compound; symmetry; case; functional; result
Zn3Te2Se; Cc; Ni on Zn's site, site 4a at 0.0 0.24 0.52; r2SCAN+rVV10 with HSE06 band edges; "E_ZPL (hole capture, initial charge -1) 1.33 eV; Franck–Condon shift for hole capture at charge -1 0.14 eV; E_em (radiative h⁺ capture, initial charge -1) 1.19 eV; emission FWHM at 300 K for hole capture in charge state -1 0.20 eV"
orthorhombic Tl2TiO5; No. 62; gap: HSE06, wavelength: 589, thickness: 500; r2SCAN with independent particles and HSE06's gap, at long wavelengths; "static refractive index in the independent-particle approximation 2.38; Δn(ω→0) in the IPA 0.054"